* LiNpF6 (C2/m): r²SCAN+U unsigned on-site spin magnetic moment (Np, w/ SOC) 1.66 μ_B, total spin mag. moment incl. SO coupling 1.89 μB per formula unit
* Ir3LaMn2 (P6/mmm): r2SCAN meta-GGA unsigned on-site spin magnetic moment (Mn, w/ SOC) 3.47 μ_B, total spin mag. moment incl. SO coupling 6.92 μB per formula unit
* Br3HgU (R-3): r²SCAN+rVV10 unsigned on-site spin magnetic moment (U, w/ SOC) 2.64 μ_B, total spin mag. moment incl. SO coupling 2.90 μB per formula unit
* NaBiCu2O4 (P4/nmm): r²SCAN+U unsigned on-site spin magnetic moment (Cu, w/ SOC) 0.61 μ_B
* IrMnTiZn (F-43m): r2SCAN meta-GGA unsigned on-site spin magnetic moment (Ti, w/ SOC) 0.33 μ_B, unsigned on-site spin magnetic moment (Mn, w/ SOC) 3.81 μ_B, unsigned on-site spin magnetic moment (Ir, w/ SOC) 0.28 μ_B, total spin mag. moment incl. SO coupling 3.70 μB per formula unit
* bismuth manganese oxynitrate (P312): r²SCAN+U+rVV10 unsigned on-site spin magnetic moment (Mn, w/ SOC) 2.54 μ_B
* ClI2Pu (Immm): r²SCAN+rVV10 unsigned on-site spin magnetic moment (Pu, w/ SOC) 4.57 μ_B, total spin mag. moment incl. SO coupling 4.85 μB per formula unit
* Na4Pu3MoN8 (Cm): r2SCAN meta-GGA unsigned on-site spin magnetic moment (Mo, w/ SOC) 0.16 μ_B, total spin mag. moment incl. SO coupling 9.60 μB per formula unit